DFT results

According to DFT-PBEsol, monoclinic SnSi5C6 (space group No. 5) has a unit cell volume of 267.2 Å³ and a number of atoms in the cell of 24.
According to rev-vdW-DF2, tetragonal GeSnO2 (space group No. 99) has a volume of the conventional unit cell of 64.09 Å³ and a number of formula units Z of 1.
At the SevenNet-l3i5 (machine-learned potential) level, orthorhombic NbV3O8 (space group No. 65) shows a cell volume of 263.6 Å³ and a number of formula units Z of 2.
At the DFT-r2SCAN level, hexagonal KZnP (space group No. 194) shows a volume of the unit cell (Z = 2) of 145.0 Å³.
According to rev-vdW-DF2, orthorhombic W3S4TeSe (space group No. 44) has a volume of the unit cell (36 atoms) of 727.0 Å³.
According to DFT-PBEsol, monoclinic Ta2NbVC3 (space group No. 8) has a conventional cell volume (Z = 2) of 164.2 Å³.
According to DFT-r2SCAN, BeCd2STe2 (space group P63mc) has a unit cell volume (Z = 2) of 330.9 Å³ and a volume per atom of 27.57 Å³.
According to MACE-MPA-0 (machine-learned potential), PrMn2Ge2 (space group I4/mmm) has a unit cell volume (Z = 2) of 182.0 Å³ and a volume per atom of 18.20 Å³.
According to HSE06+D3, NaLiCdGeS4 (space group Pc) has a cell volume V (16 atoms) of 353.9 Å³ and a volume per atom of 22.12 Å³.
According to PBE+D4, trigonal Ag3IBr2 (space group No. 164) has a volume of the unit cell of 149.0 Å³ and a number of atoms in the cell of 6.
According to DFT-r2SCAN, hexagonal WN2 (space group No. 194) has a unit cell volume of 57.06 Å³, a number of formula units Z of 2 and a volume per atom of 9.510 Å³.
At the BEEF-vdW level, monoclinic PbGeO4 (space group No. 14) shows a volume of the conventional unit cell of 135.1 Å³, a number of atoms in the cell of 12 and a volume per atom of 11.26 Å³.
At the DFT-PBEsol level, B1 CdO shows a cell volume of 104.3 Å³ and a number of atoms in the cell of 8.
At the PBE+D3(BJ) level, hexagonal WS2 (space group No. 194) shows a volume of the unit cell of 104.5 Å³ and a number of atoms in the cell of 6.
At the DFT-PBEsol level, orthorhombic Ti3Al5 (space group No. 25) shows a unit cell volume of 128.5 Å³ and a number of atoms in the cell of 8.
At the optPBE-vdW level, Ba3Al2GeSi (space group C2/m) shows a unit cell volume (28 atoms) of 895.2 Å³.
According to r2SCAN+SOC, rhombohedral CaCu4Bi2 (space group No. 166) has a volume of the unit cell (hexagonal axes, 21 atoms) of 409.8 Å³ and a volume per atom of 19.51 Å³.
According to AM05, uraninite (UO2) has a conventional cell volume (12 atoms) of 153.2 Å³.
At the PET-OMat-S (machine-learned potential) level, HfTiN (space group Pmn21) shows a unit cell volume (Z = 2) of 84.07 Å³.
At the DFT-PBEsol level, AgPt (space group P-3m1) shows a volume of the conventional unit cell of 62.60 Å³, a number of atoms in the cell of 4 and a volume per atom of 15.65 Å³.
According to DFT-r2SCAN, orthorhombic BaSi2 has a unit cell volume of 707.8 Å³ and a number of formula units Z of 8.
According to PET-MAD-S 1.6 (machine-learned potential), SnGeSeTe (space group R3m) (remark: doubtful: it relaxed to a cell whose proportions differ from the given one's by over 8%) has a volume of the unit cell (hexagonal axes) of 342.2 Å³, a number of formula units Z of 3 and a volume per atom of 28.52 Å³.
At the r2SCAN+D4 level, monoclinic NO2 (space group No. 11) shows a cell volume (Z = 4) of 160.1 Å³.
According to r2SCAN+rVV10, monoclinic C11H15N5O3S (space group No. 4) has a cell volume (70 atoms) of 614.6 Å³ and a volume per atom of 8.780 Å³.